Simulation summary

Pt9CdIn2 [P-3m1] was studied in DFT-r2SCAN, where its volume of the unit cell (Z = 1) equals 193.6 Å³ and its volume per atom equals 16.13 Å³.